Simulation summary

| crystal | symmetry | system | observed | theory | remark | result |
|---|---|---|---|---|---|---|
| Ba2PtH6 | Cmce | holes in the valence band | - | r²SCAN + SOC | - | maximum PF/τ at room temperature 88 ×10¹⁰ W/(m K² s); maximum PF/τ at 600 K 120 ×10¹⁰ W/(m K² s); maximum PF/τ at 900 K 130 ×10¹⁰ W/(m K² s) |
| Y5GaSi2 | I4/mcm | - | - | r2SCAN | - | main component Vzz of the EFG tensor at Ga 0.67 ×10²¹ V/m²; asymmetry parameter of the electric field gradient at Ga 0.00; Ga quadrupolar coupling magnitude 2.75 MHz; highest nuclear quadrupole resonance frequency of gallium 1.38 MHz; main component Vzz of the EFG tensor at Si 2.95 ×10²¹ V/m²; asymmetry parameter of the electric field gradient at Si 0.35 |
| Sr3Si5 | P-62m | - | - | r2SCAN | - | enthalpy of formation -0.4 eV per atom |
| NiAs-type MnTe | - | - | smallest direct gap 1.3 eV (NiAs type, approximate) | HSE06 | - | computed smallest direct band-gap energy Eg,dir 2.17 eV |
| ZnPtRh2O6 | Cmmm | - | - | r2SCAN | - | spontaneous magnetization 0.17 T; electron spin polarisation at εF -75 % |
| C16H30CrO4P2 | P-1 | - | - | r²SCAN+rVV10 | - | per-atom electron population of the occupied Cr(3d) states 5.5; DOS-weighted average of E − E_VBM over occupied Cr 3d states -1.46 eV; per-atom electron population of the occupied H(1s) states 0.7; DOS-weighted average of E − E_VBM over occupied H 1s states -5.66 eV; per-atom electron population of the occupied C(2p) states 3.0; DOS-weighted average of E − E_VBM over occupied C 2p states -5.38 eV |
| PdSn4S3 | Pm | - | - | r²SCAN+rVV10 | - | unscreened Drude plasma frequency ħω_p 3.38 eV; smallest principal value of unscreened ħω_p 0.90 eV; lowest bulk plasmon energy 16.33 eV; αs (opaque sample) 53 %; light transmittance τv of a 10 nm layer 22 %; width of the hyperbolic frequency range 0.37 eV |
| Cs6OTe2 | Fm-3m | - | - | r²SCAN + SOC | - | spin splitting of the valence band 0.00 meV; valence-band spin-splitting strength αv 0.00 eV Å; spin splitting ΔCB 0.00 meV; linear spin-splitting coefficient of the conduction band 0.00 eV Å |
| Ti2CN | R-3m | - | - | r2SCAN | - | reflectance trough wavelength 630 nm; R_min at the reflectivity dip 28 % |
| Au2Ga2SeS3 | Cm | - | - | DD-PBE0 | - | computed smallest direct gap 2.713 eV |
| SrSn2O3 | Pcca | electrons in the conduction band | - | r²SCAN + SOC | - | thermopower at 600 K for a doping level of 1e+18 cm⁻³ -654 uV/K; thermopower at 600 K for a doping level of 1e+19 cm⁻³ -456 uV/K; thermopower at 600 K for a doping level of 1e+20 cm⁻³ -261 uV/K; thermopower at 600 K for a doping level of 1e+21 cm⁻³ -88 uV/K |
| La4Rh2Ag | Cc | - | - | r2SCAN | - | per-atom electron population of the occupied Ag(4d) states 9.7; barycentre of the filled part of the Ag 4d band referenced to the Fermi energy -5.28 eV |
| HgBeTe2 | I-42d | interstitial Hg | - | r²SCAN+rVV10 with HSE06 band edges | further charges may be stable | PL FWHM (300 K, hole capture, initial charge 0) 0.25 eV |
| CaGaB3O7 | Cmme | electrons in the conduction band | - | HSE06 + SOC | - | thermopower at 600 K for a doping level of 1e+18 cm⁻³ -516 uV/K; thermopower at 600 K for a doping level of 1e+19 cm⁻³ -320 uV/K; thermopower at 600 K for a doping level of 1e+20 cm⁻³ -141 uV/K |
| CdS | R3m | - | CdS (P63mc): electronic permittivity 5.2, size of the birefringence 0.018 (single crystal, at 650 nm); CdS (greenockite, P63mc): refractive index 2.506 (at 589 nm) | r²SCAN and r²SCAN+rVV10 | - | electronic dielectric constant 5.42; ionic contribution to the dielectric constant 3.35; RI 2.33; birefringence 0.010; optical reflectivity at photon energies below Eg 0.159; electronic polarizability αe 7.12 Å³ per formula unit |
| TiNiB | Cmcm | - | - | r2SCAN | - | main component Vzz of the EFG tensor at Ti -0.75 ×10²¹ V/m²; asymmetry parameter of the electric field gradient at Ti 0.43; Ti quadrupolar coupling magnitude 4.48 MHz; highest nuclear quadrupole resonance frequency of titanium 0.942 MHz; main component Vzz of the EFG tensor at Ni -4.38 ×10²¹ V/m²; asymmetry parameter of the electric field gradient at Ni 0.07 |
| TlGeF5 | C2/c | - | - | r²SCAN + SOC | - | spin splitting of the valence band 0.00 meV; valence-band spin-splitting strength αv 0.00 eV Å; spin splitting ΔCB 0.00 meV; linear spin-splitting coefficient of the conduction band 0.00 eV Å |
| CaBiO(CO3)F | Pcca | electrons in the conduction band | - | HSE06 + SOC | - | thermopower at 600 K for a doping level of 1e+18 cm⁻³ -564 uV/K; thermopower at 600 K for a doping level of 1e+19 cm⁻³ -366 uV/K; thermopower at 600 K for a doping level of 1e+20 cm⁻³ -178 uV/K; thermopower at 600 K for a doping level of 1e+21 cm⁻³ -49 uV/K |
| Cd2AsI | Pna21 | - | - | HSE06 | - | computed smallest direct band-gap energy Eg,dir 1.52 eV |
| tetragonal SiS2 | I-42d | Si on S's site | - | r²SCAN with HSE06 band edges | further charges may be stable | zero-phonon line for hole capture in charge state -1 2.60 eV; reorganization energy for hole capture by the q = -1 defect 0.40 eV; mean phonon energy Eph for capture of a hole by the -1 charge state 48 meV; PL band maximum ħω_max for radiative capture of a VBM hole in charge state -1 2.20 eV; PL FWHM (300 K, hole capture, initial charge -1) 0.38 eV |
| yavapaiite-type BaGe(PO4)2 | C2/m | at 600 K | - | r2SCAN | - | median group velocity vg of the heat carriers in the most thermally resistive direction 2.3 km/s; median heat-carrier lifetime in the least thermally conductive direction 2.3 ps |
| CuAu-ordered Ga0.5Al0.5N | - | at 12 GPa | - | r2SCAN | - | change in cell volume -5.144 % |
| 2H-NbTe2 | - | - | - | r²SCAN+rVV10 | the magnetic order is undecided | max. atomic moment 0.59 μ_B; spontaneous magnetization 0.00 T; magnitude of the spin polarisation P at the Fermi energy 0.00 %; magnetic energy difference ΔE = E_other − EFM (lowest-energy other order) -1 meV per magnetic atom |
| Cu2MgTiSe4 | I-42m | - | - | r2SCAN | signs depend on the cell's orientation | clamped-ion electro-optic coefficient r63 4.71 pm/V; clamped-ion electro-optic coefficient r41 3.75 pm/V |
| NiFeGeO4 | Fd-3m | chemically disordered alloy | - | r²SCAN+U | - | average volume per atom 10 Å³/atom |
| Hf3TiIn | Cmcm | - | - | r2SCAN | - | dNN(Hf–Ti) 2.96 Å; dNN(Hf–In) 3.03 Å |
| RuCuAl | Imma | - | - | PET-OMat-S (machine-learned potential) | - | average volume per atom 13 Å³/atom |
| LaCoP | P63/mmc | - | - | r2SCAN | - | interband contribution to ε2 at 3 eV 8.4; interband contribution to ε2 at 5 eV 6.8 |
| CuGa2AsTe2 | I-4m2 | - | - | HSE06 + SOC | - | a-axis Seebeck coefficient αa (undoped, T = 600 K) -415 uV/K; a-axis Seebeck coefficient αa (undoped, T = 900 K) -300 uV/K; thermopower S (undoped, c direction, 600 K) -427 uV/K; thermopower S (undoped, c direction, 900 K) -272 uV/K |
| SrAuAs | P63/mmc | - | - | r2SCAN | - | αs (opaque sample) 60 %; light transmittance τv of a 10 nm layer 24 %; width of the hyperbolic frequency range 0.00 eV; average interband dielectric loss factor ε″ over the 800–2500 nm band 8.8 |
| amorphous In17Sn9Se74 | - | - | - | r²SCAN with HSE06's shift | a learned potential made the glass; this method failed a lab check: Tauc gap, between like materials | computed optical band gap Eg from the Tauc plot 1.072 eV |
| CuZn4O5 | I-4 | - | - | r²SCAN+U | the magnetic order is undecided | net magnetization 0.1 μB per atom |